Calculated properties

Mg₈O₁₆V₅ (C2/m) was studied in DFT-r2SCAN, where its magnetic moment equals 0.00 μB/formula unit.